{"formula": "ordered Ba0.5Ca0.5Cl2", "sg": "P2/c", "xc": "HSE06", "computed Eg [eV]": 6.83}
{"formula": "HoAs(100)/Ge3N4(10-10)", "xc": "r2SCAN+rVV10", "remark": "this method failed a lab check: work of separation", "work per unit area to separate the interface into two free surfaces [J m⁻²]": 1.55}
{"formula": "NiCu2", "sg": "C2/m", "xc": "r²SCAN", "logarithmic volume derivative of the magnetic moment": 3.38, "bulk modulus of elasticity [GPa]": 181}
{"formula": "ZnNi12O6(OH)10F4", "sg": "Cm", "xc": "r2SCAN+U", "remark": "the magnetic order is undecided", "magnetization M [μB/atom]": 0.09}
{"formula": "titanium(III) oxybromide (TiOBr)", "sg": "Pmmn", "xc": "BLYP", "remark": "it relaxed far from the starting structure", "formation enthalpy [eV atom⁻¹]": -2.23}
{"formula": "Rb3AmF8", "sg": "I4/mmm", "xc": "HSE06", "computed min. direct gap [eV]": 2.50}
{"formula": "Mo5Si3(101)/LaZn(111)", "xc": "r2SCAN+rVV10", "work per unit area to separate the interface into two free surfaces [J m⁻²]": 3.19, "minimum atom–atom distance between film and substrate [Å]": 2.53, "contact potential difference [eV]": 1.26}
{"formula": "Y2(O2)3", "sg": "R-3c", "xc": "r²SCAN", "mass per unit volume [g/cm3]": 4.94, "decomposition energy (negative if stable) [meV atom⁻¹]": 180, "cohesive energy of the solid [eV atom⁻¹]": 5.41}
{"formula": "Mg2Pd2Sn", "sg": "Immm", "xc": "r²SCAN", "Pd NQCC (absolute value) [MHz]": 126, "Pd NQR frequency ν_NQR (highest line) [MHz]": 33.4, "tin electric field gradient (Vzz) [×10²¹ V/m²]": 22.6, "EFG asymmetry (Sn)": 0.75}
{"formula": "Te–O glass (33.3 at.% Te and 66.7 at.% O)", "case": "interstitial O (O_i)", "xc": "HSE06", "remark": "this method failed its lab check; a learned potential made the glass; the carrier often lies away from the defect", "σ[ε(+1/0)] over sites, level referenced to the VBM [eV]": 0.20}
{"formula": "Ca4NiCu", "sg": "C2/c", "xc": "r²SCAN", "nickel electric field gradient (Vzz) [×10²¹ V/m²]": 1.72, "EFG asymmetry (Ni)": 0.09, "Ni NQCC (absolute value) [MHz]": 6.72, "Ni NQR frequency ν_NQR (highest line) [MHz]": 3.36, "copper electric field gradient (Vzz) [×10²¹ V/m²]": 1.74, "EFG asymmetry (Cu)": 0.10}
{"formula": "Sc12Co5Sn", "sg": "Immm", "xc": "r²SCAN", "DOS at EF with SOC [per eV per atom]": 0.54}
{"formula": "Sr6PbZr(BO3)6", "sg": "R-3", "case": "(02-21) surface", "xc": "band alignment in G0W0 (on r2SCAN's bands)", "remark": "about 1.7 eV less on a face of like energy", "G0W0 ionization potential of the most stable surface [eV]": 6.73, "surface one-shot GW electron affinity at the most stable facet [eV]": 0.34}
{"formula": "CsCdAsSe3", "sg": "P21/c", "case": "Ba-on-Cs substitution (Ba_Cs), in the growth environment that most promotes this defect", "xc": "r2SCAN+rVV10 with HSE06 band edges", "midgap formation energy [eV]": 1.30}
{"formula": "ordered TaGa0.75Al0.25", "sg": "Pmm2", "case": "+1.5% axial strain in the [001] direction", "xc": "LDA", "electronic density of states near the Fermi level (within about 0.2 eV) [states/eV per atom]": 0.245}
{"formula": "ScGaAl2O6", "sg": "C2/c", "case": "evaluated at temperature T = 300 K", "xc": "r²SCAN", "frequency at which the normalised accumulated lattice thermal conductivity reaches 50% [cm-1]": 84, "frequency at which the normalised accumulated lattice thermal conductivity reaches 90% [cm-1]": 251}
{"formula": "AuSnF6", "sg": "P-1", "xc": "r2SCAN+rVV10", "Bader volume averaged over Au sites [Å^3]": 18.7, "Bader volume averaged over Sn sites [Å^3]": 9.4, "Bader volume averaged over F sites [Å^3]": 14.4}
{"formula": "Rb2KAg3Sb2", "sg": "R-3m", "case": "(10-10) biaxial strain, ε∥ = +2%, ε⊥ = 0", "xc": "HSE06", "computed Eg [eV]": 1.88}
{"formula": "MnInF3", "sg": "P-1", "xc": "r2SCAN+U+rVV10 shifted to the HSE06 gap", "computed absorption onset relative to the band gap [eV]": 0.61, "direct absorption onset at α = 10 μm⁻¹ [eV]": 2.74, "α at 589 nm (direct transitions only) [per μm]": 0.00, "theoretical maximum power conversion efficiency of a 0.5 μm thick solar cell from direct absorption [%]": 7.7}
{"formula": "LaZn2Al2", "sg": "P4/mmm", "xc": "optPBE-vdW", "remark": "without LO-TO splitting", "maximum zone-center phonon frequency (no LO-TO splitting) [cm-1]": 281}
{"formula": "Mo4TcO14", "sg": "R-3m", "xc": "r2SCAN+U", "magnetization M [μB/atom]": 0.00}
{"formula": "Cu2CdSiTeS3", "sg": "Cm", "case": "evaluated at temperature T = 300 K", "xc": "r²SCAN", "lattice thermal conductivity along the a axis [W/m·K]": 3.8, "κL,b [W/m·K]": 3.4, "LTC along the c-axis [W/m·K]": 3.4}
{"formula": "Sc3ZnAl", "sg": "Cmcm", "xc": "r²SCAN", "electron population outside the atomic regions per formula unit": 0.27}
{"formula": "Ba2IrZnN", "sg": "P4/mmm", "case": "-1% uniaxial strain along [110]", "xc": "N12", "lowest zone-center optical phonon frequency (negative if imaginary) [cm-1]": -42.41}